Calculated properties

crystal  symmetry  functional  net moment per formula unit [μB]
Ta3MoTc3 intermetallic  Cmmm  r2SCAN meta-GGA  0.00
ZnGe2I6  Cm  r2SCAN meta-GGA  0.00